{"compound": "Bi6 O18 Ti3 W1", "space_group": "P1", "method": "derived from HSE06, and from the study of self-trapping (r2SCAN, with the carrier's self-interaction removed), with any spin-orbit correction", "calculated conduction band minimum relative to the small hole polaron level, with any spin-orbit correction to E_g [eV]": 2.44}
{"compound": "C2 La1 Li1 O6", "space_group": "C2/c", "method": "derived from HSE06, and from the study of self-trapping (r2SCAN+rVV10, with the carrier's self-interaction removed), with any spin-orbit correction", "calculated conduction band minimum relative to the small hole polaron level, with any spin-orbit correction to E_g [eV]": 4.70}
{"compound": "Cl1 F3 Ge1 Sn1", "space_group": "P2₁3", "method": "derived from HSE06, and from the study of self-trapping (r2SCAN+rVV10, with the carrier's self-interaction removed), with any spin-orbit correction", "calculated conduction band minimum relative to the small hole polaron level, with any spin-orbit correction to E_g [eV]": 2.05}
{"compound": "BaZnOS (barium zinc oxysulfide)", "space_group": "P6₃mc", "method": "derived from HSE06, and from the study of self-trapping (r2SCAN, with the carrier's self-interaction removed), with any spin-orbit correction", "calculated conduction band minimum relative to the small hole polaron level, with any spin-orbit correction to E_g [eV]": 2.63}